* monoclinic LiVO3, hole carriers: r2SCAN+SOC (remark: The holes are so heavy that they may hop rather than move in bands, which the calculation assumes) (PF/τ)_max (300 K) 14 ×10¹⁰ W/(m K² s), (PF/τ)_max (600 K) 19 ×10¹⁰ W/(m K² s), (PF/τ)_max (900 K) 19 ×10¹⁰ W/(m K² s)
* GaN, Pd migration by the interstitial mechanism, wurtzite, charge 0: r2SCAN (remark: this method missed its lab check) E_mig (within the (0 0 1) plane) 0.64 eV
* Zr2Ti2GeSi in P4mm, tetragonal: r2SCAN reflectance trough wavelength 480 nm, reflectance at the dip 48 %
* Mn2TiSe3 in Pm, monoclinic: r2SCAN+rVV10 average Bader charge of Mn 0.94 e, average Bader charge of Ti 1.42 e, average Bader charge of Se -1.10 e